First-principles data

Q: What does r²SCAN give for Pt8Ge2B (C2/m)?
A: The real relative permittivity (n² − k²) at 633 nm is -3.2 and the imaginary part of the relative permittivity at 633 nm is 21.

Task: estimate the r²SCAN result for BaRuRhP2 (I-4m2).
Answer: real relative permittivity (n² − k²) at 633 nm 6.0 and imaginary part of the relative permittivity at 633 nm 14

Task: estimate the r²SCAN+rVV10 result for BiAs (Fm-3m).
Answer: real relative permittivity (n² − k²) at 633 nm -52 and imaginary part of the relative permittivity at 633 nm 13

Task: estimate the r²SCAN result for Ti4Ni15Sb (P4/mmm).
Answer: real relative permittivity (n² − k²) at 633 nm -3.3 and imaginary part of the relative permittivity at 633 nm 43

Task: estimate the r²SCAN result for Mg2HfRh5B2 (P4/mbm).
Answer: real relative permittivity (n² − k²) at 633 nm 2.8 and imaginary part of the relative permittivity at 633 nm 19

Task: estimate the r²SCAN result for BaSr2Mg2 (P4/mbm).
Answer: real relative permittivity (n² − k²) at 633 nm -5.7 and imaginary part of the relative permittivity at 633 nm 9.6

Task: estimate the r²SCAN result for LaNiZnGa2 (Imm2).
Answer: real relative permittivity (n² − k²) at 633 nm -3.8 and imaginary part of the relative permittivity at 633 nm 16

Task: estimate the r²SCAN result for Mg2Ag3Ge (P63/mmc).
Answer: real relative permittivity (n² − k²) at 633 nm -13 and imaginary part of the relative permittivity at 633 nm 27

Task: estimate the r²SCAN+rVV10 result for La3YSe4 (Cmmm).
Answer: real relative permittivity (n² − k²) at 633 nm -2.1 and imaginary part of the relative permittivity at 633 nm 2.8

Q: What does r²SCAN give for BaCaGa4 (Imm2)?
A: The real relative permittivity (n² − k²) at 633 nm is 10 and the imaginary part of the relative permittivity at 633 nm is 32.

Task: estimate the r²SCAN result for BiTeO4 (C2/c).
Answer: real relative permittivity (n² − k²) at 633 nm 4.2 and imaginary part of the relative permittivity at 633 nm 0.69

Q: What does r²SCAN give for ScCuZn (P-6m2)?
A: The real relative permittivity (n² − k²) at 633 nm is -11 and the imaginary part of the relative permittivity at 633 nm is 9.8.